{"compound": "ordered Hf₀.₅Zr₀.₅Ga", "space_group": "I4₁md", "method": "r2SCAN meta-GGA", "interband ε_2 at 3 eV": 12, "interband ε_2 at 5 eV": 10}
{"compound": "cobalt nickel arsenide Co₃NiAs₁₂", "space_group": "R-3", "method": "r2SCAN meta-GGA", "net magnetization [μB per atom]": 0.04}